formula, space group, system, experiment, functional, remark, conduction-band effective mass [m_e]
PtAl2Br4Cl4, C2/m, -, -, r2SCAN+rVV10, -, 4.00
Na₂CaP₄O₁₂, #125, -, -, r2SCAN, -, 0.52
Na₃MoF₇, #8, -, -, r2SCAN+U, -, 9.50
ordered Mg₀.₂₅Hg₀.₇₅Te, #215, -, -, r2SCAN+rVV10, -, 0.05
RuO₂, #136, -, -, HSE06, -, 0.58
Ba₂CdBr₆, #14, -, -, r2SCAN+rVV10, -, 0.57
CdSnGe2Cl8, P-1, -, -, r2SCAN+rVV10, -, 0.73
LuHfNO2, Imma, at 2.5 GPa, -, r2SCAN, -, 0.44
Ag₂CdGeS₂Se₂, #42, -, -, r2SCAN, -, 0.10
Sb₂SiTe₄, #166, -, -, r2SCAN+rVV10, -, 0.15
β-GaSe, #194, -, "electron mass = 1.6 m_e (hexagonal, along c)", r2SCAN+rVV10, -, 0.33
Sr₃ThS₇, #44, -, -, r2SCAN+rVV10, -, 0.54
Ga₇S₁₀, #155, -, -, r2SCAN, -, 1.10
Ca4Mg2As2BiSb, Cm, "+1% uniaxial strain along [001], other dimensions held", -, LDA, doubtful, 0.14
SnSeS, #7, "m/n superlattice, m = 2, n = 2", -, HSE06, -, 0.34
Cs₂KAsCl₆, #225, -, -, r2SCAN+rVV10, -, 0.78